DFT results

compound, symmetry, method, plasma frequency [eV], rms Fermi velocity [×10⁵ m/s], resistivity times mean free path [×10⁻¹⁶ Ω m²], lowest plasma frequency [eV], highest plasma frequency [eV], resistivity times mean free path along best axis [×10⁻¹⁶ Ω m²]
tetragonal B2 Co2 Zr1, I4/mmm, r2SCAN, 5.84, 6.31, 9.34, 4.72, 7.60, 5.97
monoclinic Ba2 Ga3 In1, Cm, r2SCAN, 2.19, 5.42, 58.4, 1.78, 2.55, 43.6